Simulation summary

compound; space group; system; theory; remark; result; measured
Ca2B6O11; P21/c; interstitial Ca; r2SCAN with HSE06 band edges; -; "transition level above valence band (+2/+1) 4.88 eV; transition level below conduction band (+2/+1) 2.64 eV; transition level above valence band (+1/0) 5.55 eV; transition level below conduction band (+1/0) 1.97 eV"; -
α-Al2O3; R-3c; interstitial O next to interstitial O; HSE; O_i–O_i(-4) may not be converged; "transition level above valence band (-2/-4) 4.62 eV; transition level below conduction band (-2/-4) 3.48 eV"; -
Ag2CdSnS4; #7; point defect Vac_{S}, site 2a at 0.37 0.15 1.0; r2SCAN+rVV10 with HSE06 band edges; further charges may be stable; "transition level above valence band (+2/0) 0.22 eV; transition level below conduction band (+2/0) 1.36 eV"; -
monoclinic HfO2; P21/c; Zr on Hf's site; HSE; -; "transition level above valence band (0/-1) 5.49 eV; transition level below conduction band (0/-1) 0.23 eV"; -
2H-silicon carbide; -; point defect N_{C}; DD-RSH-CAM; further charges may be stable; "transition level above valence band (+1/0) 3.39 eV; transition level below conduction band (+1/0) 0.05 eV"; "SiC (4H, P63mc): defect level below the conduction band = 124 meV, or 0.124 eV (for N, donor, cubic-like site, photoluminescence); SiC (phase not stated): defect level below the conduction band = 0.07 eV (for N, donor, approximate value)"
Hf7ZrO16; P-1; Fe on Hf's site, site 2i at 0.33 0.59 0.47; HSE; further charges may be stable; "transition level above valence band (+1/0) 0.38 eV; transition level below conduction band (+1/0) 5.20 eV; transition level above valence band (0/-1) 0.49 eV; transition level below conduction band (0/-1) 5.09 eV; transition level above valence band (-1/-2) 3.31 eV; transition level below conduction band (-1/-2) 2.27 eV"; -
Bi2Se2S; #160; point defect N_{Se}, site 3a at 0 0 0.39; r2SCAN+rVV10 with HSE06 band edges; further charges may be stable; "transition level above valence band (+1/-1) 0.02 eV; transition level below conduction band (+1/-1) 1.09 eV"; -
AgMgGaSe3; Cm; interstitial H; HSE; -; "transition level above valence band (+1/-1) 1.09 eV; transition level below conduction band (+1/-1) 0.21 eV"; -
diamond cubic Si; Fd-3m; C on Si's site next to interstitial H; r²SCAN; -; "transition level above valence band (+1/0) -0.01 eV; transition level above valence band (0/-1) 0.82 eV"; -
BiScS3; P21/m; Bi vacancy; r2SCAN+rVV10 with HSE06 band edges; further charges may be stable; "transition level above valence band (+3/+1) 0.06 eV; transition level below conduction band (+3/+1) 1.76 eV; transition level above valence band (+1/-1) 0.66 eV; transition level below conduction band (+1/-1) 1.15 eV; transition level above valence band (-1/-3) 0.92 eV; transition level below conduction band (-1/-3) 0.90 eV"; -
O63.64La18.18Si18.18 glass; -; point defect Na_{i}, mean over sites; r²SCAN; "the same calculation in HSE06 failed its lab check; a learned potential made the glass"; transition level above valence band (+1/0) 4.15 eV; -
MgCdO2; R3m; interstitial Mg; r2SCAN with HSE06 band edges; further charges may be stable; "transition level above valence band (+2/+1) 1.93 eV; transition level below conduction band (+2/+1) 0.24 eV; transition level above valence band (+1/0) 2.12 eV; transition level below conduction band (+1/0) 0.06 eV"; -
In2TeSe2; #109; point defect Co_{In}; r2SCAN+rVV10 with HSE06 band edges; -; "transition level above valence band (0/-1) 0.73 eV; transition level below conduction band (0/-1) 1.47 eV"; -
Zr3GeO8; #121; point defect Vac_{Zr}, site 4d at 0 0.5 0.25; r2SCAN with HSE06 band edges; -; "transition level above valence band (+4/+3) 0.65 eV; transition level below conduction band (+4/+3) 5.08 eV; transition level above valence band (+3/+1) 0.79 eV; transition level below conduction band (+3/+1) 4.94 eV; transition level above valence band (+1/0) 1.66 eV; transition level below conduction band (+1/0) 4.06 eV"; -
Ge3Sb2O9; #176; point defect H_{i}; HSE; -; "transition level above valence band (+1/-1) 2.90 eV; transition level below conduction band (+1/-1) 1.57 eV"; -
wurtzite BeO; P63mc; F on O's site next to interstitial H; PBE0; -; "transition level above valence band (+2/0) 4.74 eV; transition level above valence band (0/-2) 8.92 eV"; -
Ag2BiO3; #34; point defect Cl_{O}, site 4c at 0.11 0.71 0.51; r2SCAN with HSE06 band edges; further charges may be stable; "transition level above valence band (+1/-1) 0.77 eV; transition level below conduction band (+1/-1) 0.82 eV"; -
CuAl3P2Se2; #115; point defect Co_{Cu}; HSE; -; "transition level above valence band (+1/0) 1.09 eV; transition level below conduction band (+1/0) 0.82 eV"; -
La3CuSnSe7; #173; point defect Mg_{La}; HSE; further charges may be stable; "transition level above valence band (+1/0) 0.09 eV; transition level below conduction band (+1/0) 2.09 eV; transition level above valence band (0/-1) 0.31 eV; transition level below conduction band (0/-1) 1.87 eV"; -
m-zirconium dioxide; -; Y_{Zr}-N_{O} complex; PBE0; -; "transition level above valence band (+4/+3) 1.31 eV; transition level above valence band (+3/+1) 2.08 eV; transition level above valence band (+1/-2) 2.50 eV"; -
La3Cu3Sb4; #220; point defect Cu_{i}; DD-RSH-CAM; -; "transition level above valence band (+1/0) 0.32 eV; transition level below conduction band (+1/0) 0.00 eV"; -
K2AgSbS4; #34; point defect S_{i}; HSE; -; "transition level above valence band (+1/0) 0.16 eV; transition level below conduction band (+1/0) 2.04 eV"; -
SrSb2F12; #2; point defect Vac_{F}, site 2i at 0.44 0.79 0.09; DD-RSH-CAM; further charges may be stable; "transition level above valence band (+1/-1) 8.42 eV; transition level below conduction band (+1/-1) 3.13 eV"; -
diamond-cubic Ge; Fd-3m; Si on Ge's site next to interstitial H; r²SCAN; -; transition level above valence band (+1/-1) 0.11 eV; -